Simulation summary

Compound & Space group & Method & Result \\
\hline
Mn24HfSi7O32F16 & Cm & r2SCAN+U & volume 12.2 Å³/atom \\
Ru2Si & P-62m & r2SCAN meta-GGA & DOS within ~0.2 eV of E$_{F}$ 1.182 states/eV per atom \\
NaHF2 & Pnnm & r2SCAN meta-GGA & root mean square displacement (RMSD) of F along the crystallographic a axis at 298 K 0.129 Å; rms displacement of F along the b axis at 298 K 0.139 Å; u$_{rms}$ of F along c at 298 K 0.156 Å \\
Ta2Ni2Au & P4/mbm & SevenNet-l3i5 (machine-learned potential) & lowest zone-center optical phonon frequency (negative if imaginary) 48.92 cm-1 \\